HSE06 hybrid DFT run on Ga2Ti6Se (Fm-3m) finished: volume of the unit cell = 633.4 Å³, number of atoms in the cell = 36
r2SCAN meta-GGA run on Fe2RhMn3Ni2 (R3m) (remark: doubtful) finished: volume of the unit cell (hexagonal axes, 24 atoms) = 311.6 Å³